Ag2MgSiTe4 in I-4 / r2SCAN+rVV10 / crystallographic density Dx 5.26 g cm⁻³ / formation energy ΔEcp relative to the most competing phases 18 meV per atom / E_coh 3.18 eV/atom
BaAu5Ge2 in Immm / r²SCAN / ε2^inter(0.5 eV) 39 / ε2^inter(0.75 eV) 34 / ε2^inter(1 eV) 22 / ε2^inter(1.25 eV) 17 / ε2^inter(1.5 eV) 19 / ε2^inter(2 eV) 19